Q: What does r²SCAN+rVV10 give for NpTe (Fm-3m)?
A: The R at λ = 450 nm is 25 %, the R at λ = 550 nm is 33 %, the R at λ = 633 nm is 40 % and the R at λ = 650 nm is 41 %.

Task: estimate the r²SCAN result for Ca3PtIn3Ge2 (P-62m).
Answer: R at λ = 450 nm 56 %, R at λ = 550 nm 59 %, R at λ = 633 nm 51 % and R at λ = 650 nm 50 %

Task: estimate the r²SCAN+rVV10 result for InZrTe2 (P-3m1).
Answer: R at λ = 450 nm 33 %, R at λ = 550 nm 31 %, R at λ = 633 nm 42 % and R at λ = 650 nm 43 %

Task: estimate the r²SCAN result for Sc6VBi2 (P-62m).
Answer: R at λ = 450 nm 40 %, R at λ = 550 nm 44 %, R at λ = 633 nm 49 % and R at λ = 650 nm 49 %

Task: estimate the r²SCAN result for CrNi3Sb4 (P-3m1).
Answer: R at λ = 450 nm 43 %, R at λ = 550 nm 50 %, R at λ = 633 nm 56 % and R at λ = 650 nm 56 %

Task: estimate the r²SCAN result for Co2PdGe2 (P4/mbm).
Answer: R at λ = 450 nm 40 %, R at λ = 550 nm 42 %, R at λ = 633 nm 49 % and R at λ = 650 nm 50 %

Task: estimate the r²SCAN+rVV10 result for La3BiPN (P21/m).
Answer: R at λ = 450 nm 34 %, R at λ = 550 nm 35 %, R at λ = 633 nm 35 % and R at λ = 650 nm 35 %

Q: What does r²SCAN give for La2CuAu3Al4 (P-4m2)?
A: The R at λ = 450 nm is 51 %, the R at λ = 550 nm is 48 %, the R at λ = 633 nm is 52 % and the R at λ = 650 nm is 54 %.

Task: estimate the r²SCAN result for La3CS2 (C2/c).
Answer: R at λ = 450 nm 21 %, R at λ = 550 nm 24 %, R at λ = 633 nm 24 % and R at λ = 650 nm 24 %

Task: estimate the r²SCAN result for YMg2Au2Ga2 (R-3m).
Answer: R at λ = 450 nm 42 %, R at λ = 550 nm 41 %, R at λ = 633 nm 41 % and R at λ = 650 nm 45 %

Q: What does r²SCAN+rVV10 give for Li3Sr2HgSb4 (P-4m2)?
A: The R at λ = 450 nm is 44 %, the R at λ = 550 nm is 34 %, the R at λ = 633 nm is 32 % and the R at λ = 650 nm is 33 %.

Task: estimate the r²SCAN result for ZnGa4Al15 (P4/mmm).
Answer: R at λ = 450 nm 91 %, R at λ = 550 nm 90 %, R at λ = 633 nm 89 % and R at λ = 650 nm 89 %

Q: What does r²SCAN give for Y2Al3Si4 (Cmce)?
A: The R at λ = 450 nm is 62 %, the R at λ = 550 nm is 64 %, the R at λ = 633 nm is 64 % and the R at λ = 650 nm is 64 %.

Task: estimate the r²SCAN result for Ti8PtCu3 (P4/mmm).
Answer: R at λ = 450 nm 56 %, R at λ = 550 nm 62 %, R at λ = 633 nm 61 % and R at λ = 650 nm 61 %

Q: What does r²SCAN give for Hf8Zn2C3N3 (P-3m1)?
A: The R at λ = 450 nm is 43 %, the R at λ = 550 nm is 49 %, the R at λ = 633 nm is 56 % and the R at λ = 650 nm is 57 %.

Q: What does r²SCAN give for SrIr4Si3 (P4/mmm)?
A: The R at λ = 450 nm is 49 %, the R at λ = 550 nm is 46 %, the R at λ = 633 nm is 43 % and the R at λ = 650 nm is 42 %.

Q: What does r²SCAN give for CaRuP (P4/nmm)?
A: The R at λ = 450 nm is 38 %, the R at λ = 550 nm is 44 %, the R at λ = 633 nm is 44 % and the R at λ = 650 nm is 44 %.

Task: estimate the r²SCAN result for Ta5Mo3 (C2/m).
Answer: R at λ = 450 nm 53 %, R at λ = 550 nm 54 %, R at λ = 633 nm 56 % and R at λ = 650 nm 57 %

Task: estimate the r²SCAN result for ordered W0.25Mo0.75 (Immm).
Answer: R at λ = 450 nm 60 %, R at λ = 550 nm 58 %, R at λ = 633 nm 59 % and R at λ = 650 nm 58 %

Q: What does r²SCAN give for HfTiMnRh (P4mm)?
A: The R at λ = 450 nm is 57 %, the R at λ = 550 nm is 53 %, the R at λ = 633 nm is 52 % and the R at λ = 650 nm is 53 %.

Q: What does r²SCAN give for ScNi2Ge3 (I4/mmm)?
A: The R at λ = 450 nm is 51 %, the R at λ = 550 nm is 52 %, the R at λ = 633 nm is 52 % and the R at λ = 650 nm is 52 %.

Q: What does r²SCAN give for ordered W0.5Mo0.5 (Cm)?
A: The R at λ = 450 nm is 56 %, the R at λ = 550 nm is 57 %, the R at λ = 633 nm is 58 % and the R at λ = 650 nm is 58 %.

Task: estimate the r²SCAN result for SrAu4Ge2 (C2/m).
Answer: R at λ = 450 nm 56 %, R at λ = 550 nm 58 %, R at λ = 633 nm 58 % and R at λ = 650 nm 58 %

Q: What does r²SCAN give for ZrNiAg (P4/nmm)?
A: The R at λ = 450 nm is 53 %, the R at λ = 550 nm is 52 %, the R at λ = 633 nm is 50 % and the R at λ = 650 nm is 50 %.